Simulation summary

Within r2SCAN with HSE06 band edges, the zirconium self-interstitial in orthorhombic N$_{2}$O$_{3}$Zr$_{3}$ (Cmcm) (remark: further charges may be stable) is found to have a zero-phonon line for hole capture in charge state +3 of 2.54 eV, a lattice reorganization energy λ (h⁺ capture, initial q = +3) of 0.71 eV, an average phonon energy for hole capture in charge state +3 of 62 meV, a lower bound on the Huang–Rhys factor S for hole capture in charge state +3 of 11.5 and a PL band maximum ħω_max for radiative capture of a VBM hole in charge state +3 of 1.83 eV.
Within r2SCAN with HSE06 band edges, interstitial H in MgO (Fm-3m) is found to have a zero-phonon line for hole capture in charge state -1 of 4.37 eV, an average phonon energy for hole capture in charge state -1 of 66 meV and a PL band maximum ħω_max for radiative capture of a VBM hole in charge state -1 of 2.70 eV.
Within r2SCAN+rVV10 with HSE06 band edges, hydrogen at an interstitial site in monoclinic Se$_{5}$Te (C2) is found to have a ZPL position for electron capture by a center of charge 0 of 1.08 eV, a relaxation energy for electron capture in charge state 0 of 0.12 eV, an avg. phonon energy (e⁻ capture at q = 0) of 45 meV, a classical electron capture barrier for charge state 0 of 1.93 eV, a PL band maximum ħω_max for radiative capture of a CBM electron in charge state 0 of 0.96 eV and an emission linewidth at 300 K for electron capture by the 0 charge state of 0.21 eV.
Zr vacancy in ZrOS (P213) was studied in r2SCAN with HSE06 band edges, where its ZPL position for electron capture by a center of charge -3 equals 1.81 eV, its relaxation energy for electron capture in charge state -3 equals 0.59 eV, its avg. phonon energy (e⁻ capture at q = -3) equals 39 meV, its lower bound on the Huang–Rhys factor S for electron capture in charge state -3 equals 15.1, its classical electron capture barrier for charge state -3 equals 0.63 eV and its PL band maximum ħω_max for radiative capture of a CBM electron in charge state -3 equals 1.22 eV.